When Ag2ZnSiTe4 (I-4, #82) (at the lattice parameters of Na2ZnSiTe4) is calculated with DFT (PBEsol), the computed band gap is 0.00 eV.